First-principles data

Mn2CoZn (P4mm) | PET-OMat-S (machine-learned potential) | unit-cell volume 47.53 Å³ | number of formula units Z 1 | volume per atom 11.88 Å³